Ag2Zn2AlGaS6 (P1) by PET-MAD-S 1.6 (machine-learned potential) → volume of the unit cell 249.5 Å³, number of formula units Z 1
Ag5AsBr2 (#166) by PET-OMAD-S (machine-learned potential) → volume of the unit cell (hexagonal axes, Z = 3) 529.2 Å³
Al2Ni3Y (#65) by r2SCAN → volume of the unit cell 176.4 Å³, number of atoms in the cell 12
AlN4ScY2 (#166) by SevenNet-0 (machine-learned potential) → volume of the unit cell (hexagonal axes) 297.1 Å³, number of atoms in the cell 24
AuCuSb (#216) by r2SCAN → volume of the unit cell (Z = 4) 245.5 Å³, volume per atom 20.46 Å³
CdHgTe4Zn2 (#6) by HSE06 → volume of the unit cell 256.1 Å³, number of formula units Z 1, volume per atom 32.01 Å³
KNO5Pd (#143) by r2SCAN+rVV10 → volume of the unit cell 324.2 Å³, number of atoms in the cell 24
MgO3Sn (#155) by rigid-ion Morse (force field) → volume of the unit cell (hexagonal axes) 340.7 Å³, number of atoms in the cell 30
CuI2Br (P21/m) by r2SCAN+D3(BJ)-ATM → volume of the unit cell 253.6 Å³, number of formula units Z 2, volume per atom 31.70 Å³
Cd3Se2Te (#119) by SCAN → volume of the unit cell (12 atoms) 364.8 Å³
H6O10S2Sr (#148) by r2SCAN+rVV10 → volume of the unit cell (hexagonal axes, 57 atoms) 546.6 Å³
O4Ra2Th (#14) by HSE06 → volume of the unit cell (14 atoms) 292.2 Å³, volume per atom 20.87 Å³
Cu3Au-type Cu3Pt by PW91 → volume of the unit cell (Z = 1) 52.20 Å³
Ir5V3 (#38) by HSE06 → volume of the unit cell 216.1 Å³, number of formula units Z 2, volume per atom 13.51 Å³
CdS2Zn (#115) by MACE-MPA-0 (machine-learned potential) → volume of the unit cell 92.16 Å³, number of atoms in the cell 4
B4HfNi (#65) by r2SCAN → volume of the unit cell 209.0 Å³, number of atoms in the cell 24
AgAsCa (#216) by r2SCAN+D3(BJ) → volume of the unit cell 273.0 Å³, number of formula units Z 4
C3TaZr2 (#71) by MS-B86bl → volume of the unit cell (12 atoms) 147.6 Å³
PbGeSeTe (R3m) by PBEsol → volume of the unit cell (hexagonal axes) 327.5 Å³, number of formula units Z 3
BeHg3S4 (#121) by r2SCAN+D3(BJ)-ATM → volume of the unit cell (16 atoms) 354.4 Å³
SrCaMgPAs (Cmc21) by r2SCAN → volume of the unit cell 520.0 Å³, number of atoms in the cell 20
Al5Ir2Ti (#139) by HSE06 → volume of the unit cell (Z = 2) 237.7 Å³
AsBaBiPt (#63) by r2SCAN+rVV10 → volume of the unit cell (Z = 4) 424.0 Å³
m-O2Zr by PBEsol → volume of the unit cell (12 atoms) 139.8 Å³, volume per atom 11.65 Å³